DFT results

D022 NbAl3 (I4/mmm) was studied in PET-OMAD-S (machine-learned potential), where its E − E(Pm-3m) equals -167.4 meV/atom.